Task: estimate the r²SCAN result for BaCr2S4 [Pmmn, no. 59] (temp. 600 K).
Answer: frequency below which heat is carried in 100 nm grains (50%) 105 cm-1 and frequency below which heat is carried in 100 nm grains (90%) 202 cm-1

Q: What does PBEsol give for Cr2GaC MAX phase (remark: the magnetic order is undecided)?
A: The net moment is 0.00 μB per atom.

Q: What does r²SCAN shifted to the HSE06 gap give for KCaZnF6 [Imma, no. 74]?
A: The calculated onset above band gap is 0.04 eV, the onset of direct absorption at 10 per μm is 2.12 eV and the efficiency of an ideal solar cell 0.5 μm thick by direct absorption is 21.7 %.

Task: estimate the r²SCAN+U+rVV10 result for Tl3WBr8 [Cmc21].
Answer: field gradient Vzz (W) -27.4 ×10²¹ V/m² and field gradient's asymmetry (W) 0.10

Q: What does r²SCAN give for La2ZrRh4Sb3 [P-4m2, no. 115]?
A: The states at Fermi level with spin-orbit coupling is 0.74 per eV per atom.

Q: What does HSE06 give for Na2FeGeS4 [C2, no. 5] (120° spiral magnetic order)?
A: The largest spin moment on one atom is 3.452 μB and the energy relative to the parallel start is -1.022 meV per Fe atom.

Task: estimate the r²SCAN and r²SCAN+rVV10 result for As2S5 [C2/c, no. 15].
Answer: highest polar longitudinal frequency 539 cm-1

Q: What does r²SCAN give for CaMg2Ir [Cmcm, no. 63]?
A: The volume is 22.0 Å³ per atom.

Task: estimate the PBEsol result for BaSrGa2Si2 [Pmm2, no. 25].
Answer: calculated band gap 0.00 eV

Q: What does r²SCAN+rVV10 give for Rb3PtP2 [C2/c]?
A: The reflectance (450 nm) is 27 %, the reflectance (550 nm) is 26 %, the reflectance (633 nm) is 25 % and the reflectance (650 nm) is 25 %.

Q: What does r²SCAN give for HfCoIn5 [P4/mmm]?
A: The lattice constant a is 4.468 Å and the lattice constant c is 7.253 Å.

Task: estimate the HSE12s result for B4N2AsP [Pm] (remark: doubtful).
Answer: calculated smallest direct gap 1.000 eV

Q: What does PBEsol+DMFT give for Hf3Nb4N7 [C2/m, no. 12]?
A: The largest lasting moment of a d shell in the paramagnet is 0.096 μB, the largest instantaneous moment of a d shell is 1.584 μB and the mass enhancement of the quasiparticles is 1.075.

Q: What does HSE06 give for Cu4HF3 [Pm-3m, no. 221]?
A: The density is 5.814 g/cm³, the mean distance to the nearest neighbour is 2.234 Å, the lattice constant a is 4.468 Å and the mean distance from the Cu site to its 6 nearest neighbours is 2.234 Å.

Q: What does r²SCAN with HSE06 band edges give for a TaSi2/AlP(001) Schottky junction (remark: this method failed a lab check: a barrier's change between two contacts on one III–V crystal; this method failed a lab check: a barrier's change between two nitrides or other such compounds on Si or Ge)?
A: The electron barrier is 0.78 eV and the hole barrier is 1.48 eV.

Task: estimate the r²SCAN result for BaLaIn2Sn2 [P-3m1].
Answer: unscreened plasma energy of free electrons 3.27 eV, least unscreened plasma energy over polarisations 3.18 eV, lowest plasmon 11.01 eV, sunlight absorbed by an opaque piece 53 %, daylight through a 10 nm film 24 % and width of hyperbolic range 0.03 eV